Q: What does DFT (PBEsol) give for In2GaAs3 (space group P3m1)?
A: The volume of the unit cell (Z = 2) is 316.3 Å³ and the volume per atom is 26.36 Å³.

Task: estimate the PET-OMat-S (machine-learned potential) result for Ge2SnN4 (space group Cc).
Answer: cell volume V 361.8 Å³ and number of formula units Z 4

Task: estimate the RPBE result for RuPt2Ni2Si4 (space group P3m1).
Answer: unit cell volume (Z = 1) 137.1 Å³ and volume per atom 15.24 Å³

Q: What does r2SCAN meta-GGA give for CsAlGeO4 (space group Pna21)?
A: The conventional cell volume is 486.4 Å³, the number of formula units Z is 4 and the volume per atom is 17.37 Å³.

Q: What does r2SCAN meta-GGA give for Cr5B3 (space group I4/mcm)?
A: The unit cell volume (Z = 4) is 288.6 Å³.

Task: estimate the r2SCAN meta-GGA result for LuScO3 (space group P6_3cm).
Answer: cell volume V (30 atoms) 387.3 Å³

Task: estimate the r2SCAN+rVV10 result for hcp Ir (space group P6_3/mmc).
Answer: cell volume V 28.57 Å³, number of atoms in the cell 2 and volume per atom 14.28 Å³

Q: What does PET-OMat-S (machine-learned potential) give for Ga3As2Sb (space group P3m1)?
A: The volume of the unit cell is 310.3 Å³ and the number of formula units Z is 2.

Task: estimate the DFT-LDA result for Ti2ZrC3 (space group I4/mmm).
Answer: unit cell volume (Z = 2) 128.6 Å³

Task: estimate the PET-OMat-S (machine-learned potential) result for FeCo3PtNi3 (space group P4mm).
Answer: volume of the conventional unit cell (8 atoms) 92.54 Å³

Task: estimate the r2SCAN meta-GGA result for Li7MgGa3Al4O15 (space group C2/m).
Answer: unit cell volume 1009 Å³ and number of formula units Z 4

Q: What does r2SCAN meta-GGA give for Ni2CuAl (space group Pmmm)?
A: The volume of the unit cell (Z = 1) is 45.05 Å³.